Calculated properties

## tetragonal Mn₃Co₄Al [No. 139]
PBEsol results
conductivity spin polarization (σ_maj − σ_min)/(σ_maj + σ_min): 100 %

## rock-salt ScN [Fm-3m]
strained cells' levels (r2SCAN, without spin-orbit coupling) results
deformation potential constant E1 for electrons: 5.0 eV

## tetragonal ordered Zn₇Ga₀.₅Al₀.₅ [No. 123]
r²SCAN results
Zn–Zn nearest-neighbor distance: 2.72 angstrom
nearest-neighbour Zn–Al distance: 2.75 angstrom
nearest-neighbour Zn–Ga distance: 2.75 angstrom

## cementite-type Cr₃C (001) surface, 11.2 Å film
HSE06 results
N(E) within ~0.2 eV of EF: 0.389 states/eV per atom

## triclinic Na₂HfSi₂O₇ [No. 2], antisite Hf on the Na sublattice, site 2i at 0.26 0.15 0.51, in the growth that favours it most
r2SCAN with HSE06 band edges results
remark: further charges may be stable
defect formation energy of the +3 charge state for EF at the valence band edge: -8.96 eV
defect formation energy of the +2 charge state for EF at the valence band edge: -4.71 eV
defect formation energy of the +1 charge state for EF at the valence band edge: 0.25 eV
defect formation energy of the 0 charge state for EF at the valence band edge: 5.75 eV
defect formation energy of the -1 charge state for EF at the valence band edge: 11.73 eV
defect formation energy of the -2 charge state for EF at the valence band edge: 17.56 eV

## orthorhombic MgZnMnO₄ [No. 74]
r2SCAN+U results
specific heat capacity at constant volume cV (T = 298 K): 0.605 J g⁻¹ K⁻¹

## Er3GaS6 [Cmc21]
r²SCAN results
remark: signs depend on the cell's orientation
piezoelectric strain coefficient d15: 2.4 pC/N
piezoelectric strain coefficient d24: -0.4 pC/N
piezoelectric strain coefficient d31: -0.6 pC/N
piezoelectric strain coefficient d32: -1.9 pC/N
piezoelectric strain coefficient d33: 1.6 pC/N

## cubic MoNi₄Rh [No. 216]
r2SCAN + spin-orbit coupling results
orbital magnetic moment of nickel with spins along the a axis: 0.019 μB
orbital magnetic moment of rhodium with spins along the a axis: 0.029 μB